Simulation summary

r²SCAN predicts that an Al-for-Ga substitution (next to 1 Ga, 1 S and 2 Te) in a sheet of Ga₃TeSeS (dopant: Al, 8.33%) (remark: doubtful) has a valence band maximum below the vacuum level of 5.52 eV.